First-principles data

- TaNbN2 (P63mc): DFT (r2SCAN) volume of the conventional unit cell 85.76 Å³, number of formula units Z 2